Na₂Ti₃VO₉ (No. 12)
functional: r2SCAN meta-GGA
remark: another spin order may be lower
net moment: 1.01 μB/formula unit

MoRhCo₂ (No. 156)
functional: MS2
remark: another spin order may be lower
net moment: 3.39 μB/formula unit

TaF₅ (No. 87)
functional: r2SCAN+rVV10
net moment: 0.00 μB/formula unit

CuSc₃O₅ (No. 55)
functional: r2SCAN+U
net moment: 0.00 μB/formula unit

AgHgZnInSeS₃ (No. 7)
functional: r2SCAN meta-GGA
net moment: 0.00 μB/formula unit

Hf₇SnO₁₆ (No. 3)
functional: r2SCAN meta-GGA
net moment: 0.00 μB/formula unit

Nb₂Fe (No. 139)
functional: DFT (PBEsol)
net moment: 0.72 μB/formula unit

MnGeSb₂O₈ (No. 65)
functional: optB88-vdW
remark: not the ground state
net moment: 4.79 μB/formula unit

BaPt₂Al (No. 194)
functional: r2SCAN meta-GGA
net moment: 0.00 μB/formula unit

NbReSi (No. 62)
functional: DFT (PBE)
net moment: 0.00 μB/formula unit

CsTbZnSe₃ (No. 63)
functional: r2SCAN+rVV10
remark: 4f moments left out
net moment: 0.00 μB/formula unit

YSc₃O₆ (No. 11)
functional: r2SCAN meta-GGA
net moment: 0.00 μB/formula unit

Hf7Sn8VF48 (I4/mmm)
functional: r2SCAN0
remark: the magnetic order is undecided
net moment: 1.00 μB/formula unit

Heusler VMn2Al (Fm-3m)
functional: WC
remark: doubtful
net moment: 1.97 μB/formula unit

ZrGeO₄ (No. 13)
functional: r2SCAN meta-GGA
net moment: 0.00 μB/formula unit

MnHg₂Ga₂ (No. 69)
functional: DFT (PBEsol)
remark: not the ground state
net moment: 1.03 μB/formula unit